Computed values

## Cs2PbSi [I4_1/a]
HSE results
unit cell volume: 2787 Å³
number of formula units Z: 16

## Sn2GeSi5 [Cmm2]
GFN1-xTB (tight binding) results
cell volume V: 377.9 Å³
number of formula units Z: 2

## MoMn3S4 [P-43m]
r²SCAN results
remark: doubtful
volume of the unit cell: 175.0 Å³
number of atoms in the cell: 8
volume per atom: 21.88 Å³

## NbMoSe5 [P2_1/m]
rev-vdW-DF2 results
cell volume (Z = 2): 302.4 Å³

## open-framework Si (Si24) [Cmcm]
DFT-LDA results
volume of the conventional unit cell: 514.9 Å³
number of atoms in the cell: 24

## GdIr2Pt3 [P6/mmm]
r²SCAN results
conventional cell volume: 106.6 Å³
number of formula units Z: 1
volume per atom: 17.77 Å³

## V2MoAu [P4/mmm]
AM05 results
volume of the unit cell (4 atoms): 58.00 Å³

## Mo2O3 [R-3c]
vdW-DF3-opt1 results
unit cell volume (hexagonal axes): 312.0 Å³
number of atoms in the cell: 30

## AgSe2NbO7 [Cmcm]
PBE+D3(BJ) results
unit cell volume (Z = 4): 618.6 Å³

## In2GaAlSe6 [P-6m2]
PET-OMAD-S (machine-learned potential) results
cell volume V (10 atoms): 243.1 Å³

## CaYbI4 [P2/m]
r2SCAN+rVV10 results
unit cell volume: 239.5 Å³
number of formula units Z: 1

## LiCa6Ni5N6 [P2/m]
GGA-PBEsol results
cell volume V: 261.2 Å³
number of formula units Z: 1

## GaNbCN [P-6m2]
PET-MAD-S 1.6 (machine-learned potential) results
volume of the unit cell (Z = 2): 83.78 Å³
volume per atom: 10.47 Å³

## ZnSi2O5 [Cmcm]
SevenNet-l3i5 (machine-learned potential) results
unit-cell volume: 316.4 Å³
number of formula units Z: 4
volume per atom: 9.888 Å³

## Gd4Pd3Bi8 [P-4m2]
PBE+U results
unit cell volume (Z = 1): 411.1 Å³

## YAgSSe [P2_1]
MACE-MPA-0+D3(BJ) (machine-learned potential) results
unit-cell volume: 178.6 Å³
number of atoms in the cell: 8